Q: What does HSE06 hybrid DFT give for Hf3TaP (space group Pm-3m)?
A: The cell volume per atom is 21.7 Å^3/atom.

Q: What does r2SCAN meta-GGA give for TiFe4Ir (space group F-43m) (spins parallel)?
A: The computed E_g is 0.00 eV.

Task: estimate the r2SCAN meta-GGA result for cubic GaTa6Sb (space group Pm-3).
Answer: ΔE_f -0.14 eV per atom

Task: estimate the r²SCAN + spin-orbit coupling result for CrSbSe2 (space group R-3m).
Answer: orbital moment of Se for a-axis magnetisation 0.003 μ_B

Q: What does r2SCAN meta-GGA give for Sc2MnGa8 (space group P4/mmm) (remark: metallic, and in good metals electrons carry most of the heat)?
A: The Pugh's ductility index (B/G) is 1.72, the longitudinal acoustic velocity is 4.80 km s⁻¹, the transverse sound velocity is 2.75 km s⁻¹, the average elastic wave velocity v_m is 3.05 km s⁻¹, the Debye temperature (Θ_D) is 356 K and the minimum lattice thermal conductivity is 0.88 W/mK.

Q: What does r²SCAN+rVV10 give for KCuUTe3 (space group Cmcm)?
A: The splitting between the top valence band and the next same-spin band is 0.01 eV.

Task: estimate the OFR2 result for monoclinic C8H6Te2 (space group P2_1/c) (at 2 GPa).
Answer: computed lowest direct band-gap energy E_dir 1.773 eV

Q: What does r²SCAN + spin-orbit coupling give for Sr2NiRh4As3 (space group P-4m2)?
A: The magnetocrystalline anisotropy K is -0.22 MJ/m³, the E_MCA is -0.24 meV per magnetic atom and the spin magnetization is 0.06 T.